Simulation summary

At the PET-OMat-S (machine-learned potential) level, In2S2Te (space group Immm) shows a unit-cell volume of 283.3 Å³ and a number of formula units Z of 2.

According to r²SCAN, AlCaLa2 (space group P4mm) has a cell volume V (Z = 1) of 132.7 Å³.